Within GGA-PBE, intermetallic TiTaNi in Fddd is found to have a volume of the unit cell (48 atoms) of 735.8 Å³.